Sr2NiIrO6 (P1) by r2SCAN+U shifted to the HSE06 gap -> refractive index at 589 nm for light polarized at 51° to b 2.95, index of refraction at 589 nm for light polarized 56° from the c-axis 3.00, refractive index at 589 nm in a direction 26° from the a axis 3.26